When LiCa10La in #123 is calculated with r²SCAN, the density is 1.84 g/cm³, the energy above competing phases is 22 meV/atom, the cohesive energy is 2.18 eV/atom and the states at Fermi level is 1.08 per eV per atom.

When LaCuAu in #194 is calculated with r²SCAN, the density is 9.79 g/cm³, the energy above competing phases is 5 meV/atom, the cohesive energy is 4.35 eV/atom and the states at Fermi level is 0.65 per eV per atom.

We ran r²SCAN on YPtGe in #194 and found that its density is 9.93 g/cm³, its energy above competing phases is 54 meV/atom, its cohesive energy is 5.74 eV/atom and its states at Fermi level is 0.65 per eV per atom.

When barium chromate (BaCrO4) in #88 (non-spin-polarized) is calculated with r²SCAN+U, the density is 4.48 g/cm³. Experimentally, BaCrO4 (phase not stated) has a density of 4.498 g/cm³ (288 K, orthorhombic).